Computed values

* NbGdNaKO5 [P4/nmm]: r²SCAN B0 86 GPa
* Ag5KTe3 [P42/mnm]: r2SCAN+rVV10 B0 35 GPa
* PtRuMoTa [Pmmm]: GGA-PBEsol B0 291 GPa
* Cu4Mg2Sr3 [C2/m]: r²SCAN B0 37 GPa
* PtRh2W [Amm2]: r²SCAN B0 308 GPa
* ordered MgS0.8Te0.2 [I-4m2]: r²SCAN B0 54 GPa
* AuTaTi [P4/nmm]: r²SCAN B0 169 GPa
* MoMg2B6 [P6/mmm]: r²SCAN B0 199 GPa
* LaCu6Zn6 [Immm]: r²SCAN B0 108 GPa
* Ru3Si [Fm-3m]: r²SCAN (remark: doubtful: the cell is unstable against strain in DFT) B0 246 GPa
* GdBi2O4I [P4/mmm]: r²SCAN B0 71 GPa
* GeSn11 [P31m]: GFN1-xTB (tight binding) B0 60 GPa